Task: estimate the r²SCAN result for SrBi2Se6 (P-31m).
Answer: cell volume V (Z = 1) 286.0 Å³

Task: estimate the r²SCAN result for Zn3Al24O40 (Cm).
Answer: cell volume V 1258 Å³, number of formula units Z 2 and volume per atom 9.390 Å³

Task: estimate the r²SCAN+rVV10 result for Er4RhTe3 (P2/c).
Answer: cell volume V 440.6 Å³ and number of formula units Z 2

Task: estimate the HSE result for CrAu5 (C2/m) (remark: not the ground state).
Answer: cell volume V 208.6 Å³, number of formula units Z 2 and volume per atom 17.38 Å³

Task: estimate the PBE+D3(BJ) result for ZrSe3 (P2_1/m).
Answer: cell volume V (Z = 2) 183.9 Å³

Task: estimate the r²SCAN result for Hg2InSb5 (Cm).
Answer: cell volume V 483.5 Å³ and number of formula units Z 2

Q: What does GGA-PBE give for GdMg7 (R-3m)?
A: The cell volume V (hexagonal axes, Z = 3) is 581.8 Å³ and the volume per atom is 24.24 Å³.

Q: What does GGA-PBEsol give for rocksalt KI?
A: The cell volume V (8 atoms) is 345.0 Å³.

Task: estimate the r²SCAN result for BaAgAs (P6_3/mmc).
Answer: cell volume V (Z = 2) 168.1 Å³ and volume per atom 28.02 Å³

Q: What does GGA-PBEsol give for Re3Mn3In2C2 (P-4m2) (remark: not the ground state)?
A: The cell volume V is 129.8 Å³, the number of formula units Z is 1 and the volume per atom is 12.98 Å³.

Task: estimate the r²SCAN+U result for TlFeMoF6 (I-4m2).
Answer: cell volume V 286.7 Å³ and number of formula units Z 2

Task: estimate the r²SCAN+SOC result for Zr3TiPt4Pd8 (I4/mmm).
Answer: cell volume V (32 atoms) 504.2 Å³

Q: What does PBE+D3 give for A7 Sb?
A: The cell volume V (hexagonal axes) is 188.4 Å³, the number of atoms in the cell is 6 and the volume per atom is 31.40 Å³.

Task: estimate the SevenNet-0 (machine-learned potential) result for HfZrMoRh (P4mm).
Answer: cell volume V 73.23 Å³ and number of atoms in the cell 4

Task: estimate the r²SCAN result for Ag2TcO2F4 (C2/m).
Answer: cell volume V 254.0 Å³ and number of atoms in the cell 18

Task: estimate the r²SCAN+rVV10 result for Ti2N2BrF (P-1).
Answer: cell volume V (12 atoms) 199.8 Å³

Task: estimate the r²SCAN result for Ca2Fe2TaN5 (P2_1).
Answer: cell volume V 279.8 Å³ and number of formula units Z 2

Task: estimate the MACE-MPA-0 (machine-learned potential) result for HfMo2CrN4 (P3m1).
Answer: cell volume V (8 atoms) 81.55 Å³ and volume per atom 10.19 Å³

Q: What does r²SCANh give for Ag8Ga7SbSe8S8 (P1)?
A: The cell volume V is 752.0 Å³, the number of formula units Z is 1 and the volume per atom is 23.50 Å³.

Task: estimate the GGA-PBE result for WReCo2P2 (Pmn2_1).
Answer: cell volume V 145.0 Å³ and number of formula units Z 2

Q: What does r²SCAN give for NaInH4 (Cmcm)?
A: The cell volume V (24 atoms) is 358.6 Å³.

Q: What does GGA-PBEsol give for LaTeF (P63/mmc)?
A: The cell volume V (Z = 2) is 140.0 Å³.

Task: estimate the r²SCAN result for CaLaO(BO3) (Pmm2).
Answer: cell volume V 99.75 Å³ and number of formula units Z 1

Task: estimate the GGA-PBEsol result for L12 PdCu3.
Answer: cell volume V (4 atoms) 48.93 Å³ and volume per atom 12.23 Å³

Q: What does r²SCAN+D3(BJ)-ATM give for Sr2SnO4 (Pbam)?
A: The cell volume V (14 atoms) is 205.7 Å³.

Q: What does r²SCAN give for ZnCrN2 (Pna21)?
A: The cell volume V is 180.0 Å³ and the number of formula units Z is 4.

Q: What does r²SCAN+U+rVV10 give for MnMoCl6 (P1)?
A: The cell volume V is 196.1 Å³ and the number of atoms in the cell is 8.

Task: estimate the r²SCAN result for Zr2VMn3 (R-3m).
Answer: cell volume V (hexagonal axes) 300.1 Å³ and number of formula units Z 3

Q: What does PET-MAD-S 1.6 (machine-learned potential) give for CoCu3Al8 (C2)?
A: The cell volume V is 340.6 Å³ and the number of formula units Z is 2.

Q: What does GGA-PBEsol give for InAlO2 (Cm) (remark: doubtful: it relaxed to a cell whose proportions differ from the given one's by over 8%)?
A: The cell volume V is 264.6 Å³, the number of formula units Z is 4 and the volume per atom is 16.54 Å³.

Task: estimate the HSE result for Rb2NbSeBr3F2 (Fmm2).
Answer: cell volume V (Z = 4) 1144 Å³

Q: What does GFN1-xTB (tight binding) give for AlB4P5 (R3m)?
A: The cell volume V (hexagonal axes, Z = 3) is 411.8 Å³.